Q: What does r²SCAN give for cubic In8Au3Cu in Pm-3m, cubic?
A: The direction-averaged CLTE at 300 K is 18.34 10⁻⁶/K, the mean Gruneisen parameter ⟨γ⟩ (300 K) is 2.213, the constant-pressure heat capacity (Cp) at 300 K is 306.5 J/(mol K) and the entropy at 298.15 K is 546.6 J/(mol K).